Computed values

Calculations on GdPt2In (P63/mmc) with DFT-PBEsol yield a volume of the conventional unit cell (8 atoms) of 160.0 Å³. With hybrid DFT (HSE06), we obtain for Sr₂ReO₄ (P4/n, tetragonal) a volume of the unit cell (28 atoms) of 470.4 Å³ and a volume per atom of 16.80 Å³. With DFT (r2SCAN), we obtain for LuPdAl (Imma, orthorhombic) a cell volume of 217.9 Å³ and a number of atoms in the cell of 12. Calculations on MgHf(BO₃)₂ (R-3, rhombohedral) with DFT (r2SCAN) yield a unit cell volume (hexagonal axes) of 292.5 Å³ and a number of formula units Z of 3. With DFT (r2SCAN), we obtain for LiCu₂PS₄ (I-42m, tetragonal) a unit cell volume of 285.4 Å³ and a number of atoms in the cell of 16. Calculations on Nb₂O₃ (C2/c, monoclinic) with DFT (r2SCAN) yield a unit cell volume of 226.0 Å³ and a number of atoms in the cell of 20. Calculations on Pd₃Ni₃GeSi₅ (P4mm, tetragonal) with HSEsol yield a unit cell volume (12 atoms) of 152.2 Å³. Calculations on Sr2Ca (R-3m) with PET-MAD-S 1.6 (machine-learned potential) yield a unit cell volume (hexagonal axes) of 469.5 Å³, a number of atoms in the cell of 9 and a volume per atom of 52.16 Å³. Calculations on β-GaSe (P6₃/mmc, hexagonal) with rev-vdW-DF2 yield a volume of the conventional unit cell (Z = 4) of 200.2 Å³ and a volume per atom of 25.02 Å³. Calculations on GdMn₄Si₂ (Pnnm, orthorhombic) with PBE+U yield a cell volume V (Z = 4) of 392.3 Å³. Calculations on TaVB₄ (P6/mmm, hexagonal) with rVV10 yield a conventional cell volume of 51.70 Å³, a number of formula units Z of 1 and a volume per atom of 8.616 Å³. Calculations on PdCu₂Ag (P4/mmm, tetragonal) with DFT (LDA) yield a cell volume of 52.23 Å³, a number of atoms in the cell of 4 and a volume per atom of 13.06 Å³. With r2SCAN+SOC, we obtain for VTa₈ (I4/mmm, tetragonal) a unit cell volume (Z = 2) of 316.1 Å³. Calculations on Sn₃GeAs₄ (Pm-3m, cubic) with DFT (r2SCAN) yield a unit cell volume of 182.1 Å³ and a number of formula units Z of 1. Calculations on GaAlN₂ (P4/mmm, tetragonal) with DFT (LDA) yield a conventional cell volume of 34.72 Å³ and a number of formula units Z of 1. Calculations on Pd₅Ag (C2/m, monoclinic) with DFT (LDA) yield a conventional cell volume (12 atoms) of 173.0 Å³ and a volume per atom of 14.42 Å³.